First-principles data

Within PBEsol+DMFT at 600 K with a fixed double counting, paramagnetic, Mn2CN (space group P-4m2) (double counting: fixed, bands: pbesol, kelvin: 600) is found to have a DMFT spectral gap in the paramagnetic state of 0.0 eV, a m*/m_band (DMFT) of 4.07, a DMFT electronic specific heat coefficient per formula unit of 84.0 mJ/(mol K²), a largest persistent on-site moment along one axis in the paramagnetic DMFT solution of 1.64 μB and a largest DMFT instantaneous on-site magnetic moment (z component) of 2.47 μB. VGeO4 (space group I-4) was studied in r2SCAN+D3(BJ)-ATM, where its enthalpy of formation equals -2.06 eV per atom. Mg₂PbN (space group No. 63) was studied in DFT-r2SCAN, where its crystal density equals 6.05 g cm⁻³, its energy above the lowest-energy combination of other phases equals 94 meV per atom, its E_coh equals 3.27 eV per atom and its total density of states (TDOS) at E_F equals 0.18 per eV per atom. VNi₂Pt₂ (space group No. 15) was studied in DFT-r2SCAN, where its saturation magnetization equals 0.001 T and its spin polarization of the density of states at the Fermi level equals -10 %. La5Co2Zn (space group I4/mcm) was studied in DFT-r2SCAN (remark: elastically unstable), where its crystal density equals 6.75 g cm⁻³. Imm2 Cu2SnTe3(010) on Ia-3 Mg3P2(110) was studied in r2SCAN+rVV10 with HSE06 band edges (remark: this method failed a lab check: a barrier's change between two metals on one substrate), where its electron injection barrier equals 0.92 eV and its hole injection barrier equals 1.31 eV. Within r2SCAN+rVV10 with HSE06 band edges, Mo on Nb's site in K3NbSe4 (space group Pnma) (in the growth that favours it most) is found to have a formation energy for E_F in the middle of the band gap of -0.06 eV. Within DFT-HSE06, CsKAu2Se2 (space group Amm2) is found to have a calculated band gap of 2.53 eV.